Crystal, Space group, System, Theory, Remark, Result
ordered PbCd2Se1.5Te1.5, "Cm, no. 8", -, DFT-HSE06, doubtful, hole eff. mass (directional harmonic avg.) 0.617 m₀
wurtzite MgSe, P63mc, As on Se's site, r2SCAN+rVV10 with HSE06 band edges, -, "PL FWHM (300 K, electron capture, initial charge 0) 0.42 eV"
Sr2LaGa11O20, "Cm, no. 8", -, DFT-r2SCAN, -, EFG V_zz (La) -11.4 ×10²¹ V/m²; lanthanum electric field gradient (EFG) asymmetry parameter 0.09; absolute value of the nuclear quadrupole coupling constant of lanthanum 56.7 MHz; highest zero-field quadrupole resonance frequency of the La nuclei 12.2 MHz
C17H16ClNO2, P-1, -, r2SCAN+rVV10, -, minimum carbon–hydrogen bond distance d_min 1.08 angstrom; minimum carbon–oxygen bond distance d_min 1.23 angstrom; minimum carbon–nitrogen bond distance d_min 1.27 angstrom; nearest-neighbour C–C distance 1.38 angstrom; minimum carbon–chlorine bond distance d_min 1.74 angstrom